{"formula": "Cs2MgSe2", "sg": "Ibam", "xc": "r2SCAN+rVV10 shifted to the HSE06 gap", "RI (long-wavelength limit)": 1.97, "high-frequency dielectric constant ε∞": 3.89, "optical constant n at 589 nm": 2.05, "long-wavelength Δn": 0.031, "refractive-index anisotropy at 589 nm": 0.039, "constringence": 17}
{"formula": "C8H14S4", "sg": "P-1", "xc": "r2SCAN+rVV10 shifted to the HSE06 gap", "RI (long-wavelength limit)": 1.81, "high-frequency dielectric constant ε∞": 3.27, "optical constant n at 589 nm": 1.84, "long-wavelength Δn": 0.101, "refractive-index anisotropy at 589 nm": 0.108, "constringence": 39}
{"formula": "AgCN4H4", "sg": "P-1", "xc": "r2SCAN+rVV10 shifted to the HSE06 gap", "RI (long-wavelength limit)": 1.95, "high-frequency dielectric constant ε∞": 3.79, "optical constant n at 589 nm": 2.00, "long-wavelength Δn": 0.620, "refractive-index anisotropy at 589 nm": 0.697, "constringence": 22}
{"formula": "ordered Cs1.5Na0.5Te", "sg": "Ibam", "xc": "r2SCAN+rVV10 shifted to the HSE06 gap", "RI (long-wavelength limit)": 2.02, "high-frequency dielectric constant ε∞": 4.06, "optical constant n at 589 nm": 2.16, "long-wavelength Δn": 0.040, "refractive-index anisotropy at 589 nm": 0.066, "photon energy hν at the 1 per micron onset of direct absorption [eV]": 2.88}
{"formula": "C9H11O3N", "sg": "P1", "xc": "r2SCAN+rVV10 shifted to the HSE06 gap", "RI (long-wavelength limit)": 1.71, "high-frequency dielectric constant ε∞": 2.92, "optical constant n at 589 nm": 1.75, "long-wavelength Δn": 0.333, "refractive-index anisotropy at 589 nm": 0.375, "constringence": 25}
{"formula": "Ca6NiN5", "sg": "P6_3/mcm", "xc": "r2SCAN shifted to the HSE06 gap", "RI (long-wavelength limit)": 2.45, "high-frequency dielectric constant ε∞": 6.03, "optical constant n at 589 nm": 2.82, "long-wavelength Δn": 0.399, "refractive-index anisotropy at 589 nm": 1.250, "photon energy hν at the 1 per micron onset of direct absorption [eV]": 1.49}
{"formula": "RbAgRuCl6", "sg": "C2", "xc": "r2SCAN+rVV10 shifted to the HSE06 gap", "RI (long-wavelength limit)": 2.20, "high-frequency dielectric constant ε∞": 4.84, "optical constant n at 589 nm": 1.96, "long-wavelength Δn": 0.365, "refractive-index anisotropy at 589 nm": 0.200, "photon energy hν at the 1 per micron onset of direct absorption [eV]": 1.47}
{"formula": "Y3Ga5ZrO14", "sg": "P321", "xc": "r2SCAN shifted to the HSE06 gap", "RI (long-wavelength limit)": 1.89, "high-frequency dielectric constant ε∞": 3.57, "optical constant n at 589 nm": 1.92, "long-wavelength Δn": 0.050, "refractive-index anisotropy at 589 nm": 0.053, "constringence": 46}
{"formula": "ordered Rb2Mg0.5Cd0.5Pb", "sg": "C2/m", "xc": "r2SCAN shifted to the HSE06 gap+SOC", "RI (long-wavelength limit)": 3.64, "high-frequency dielectric constant ε∞": 13.3, "optical constant n at 589 nm": 2.72, "long-wavelength Δn": 0.865, "refractive-index anisotropy at 589 nm": 1.193, "photon energy hν at the 1 per micron onset of direct absorption [eV]": 0.58}
{"formula": "ordered Rb0.5Li0.5TlCl4", "sg": "R32", "xc": "r2SCAN+rVV10 shifted to the HSE06 gap", "RI (long-wavelength limit)": 1.84, "high-frequency dielectric constant ε∞": 3.40, "optical constant n at 589 nm": 1.91, "long-wavelength Δn": 0.064, "refractive-index anisotropy at 589 nm": 0.080, "constringence": 16}
{"formula": "CdIBr2", "sg": "P-1", "xc": "r2SCAN+rVV10 shifted to the HSE06 gap", "RI (long-wavelength limit)": 1.99, "high-frequency dielectric constant ε∞": 3.97, "optical constant n at 589 nm": 2.06, "long-wavelength Δn": 0.274, "refractive-index anisotropy at 589 nm": 0.378, "photon energy hν at the 1 per micron onset of direct absorption [eV]": 1.85}
{"formula": "NaGeH", "sg": "P2_1/m", "xc": "r2SCAN shifted to the HSE06 gap", "RI (long-wavelength limit)": 3.07, "high-frequency dielectric constant ε∞": 9.41, "optical constant n at 589 nm": 3.47, "long-wavelength Δn": 1.065, "refractive-index anisotropy at 589 nm": 1.861, "photon energy hν at the 1 per micron onset of direct absorption [eV]": 0.63}
{"formula": "CsSbTeO6", "sg": "P312", "xc": "r2SCAN shifted to the HSE06 gap", "RI (long-wavelength limit)": 1.71, "high-frequency dielectric constant ε∞": 2.94, "optical constant n at 589 nm": 1.74, "long-wavelength Δn": 0.044, "refractive-index anisotropy at 589 nm": 0.047, "constringence": 42}
{"formula": "TbBiNi2O6", "sg": "R3", "xc": "r2SCAN+U shifted to the HSE06 gap", "RI (long-wavelength limit)": 2.23, "high-frequency dielectric constant ε∞": 4.98, "optical constant n at 589 nm": 2.38, "long-wavelength Δn": 0.100, "refractive-index anisotropy at 589 nm": 0.134, "photon energy hν at the 1 per micron onset of direct absorption [eV]": 2.54}
{"formula": "Bi2MgTiO6", "sg": "P1", "xc": "r2SCAN shifted to the HSE06 gap", "RI (long-wavelength limit)": 2.21, "high-frequency dielectric constant ε∞": 4.90, "optical constant n at 589 nm": 2.29, "long-wavelength Δn": 0.100, "refractive-index anisotropy at 589 nm": 0.116, "constringence": 23}
{"formula": "LiYPaS4", "sg": "Imma", "xc": "r2SCAN+rVV10 shifted to the HSE06 gap", "RI (long-wavelength limit)": 2.24, "high-frequency dielectric constant ε∞": 5.03, "optical constant n at 589 nm": 2.32, "long-wavelength Δn": 0.071, "refractive-index anisotropy at 589 nm": 0.372, "photon energy hν at the 1 per micron onset of direct absorption [eV]": 1.63}